Simulation summary

compound  space group  method  ΔEf [eV/atom]
K4CePa3N8  R-3m  r²SCAN  -1.2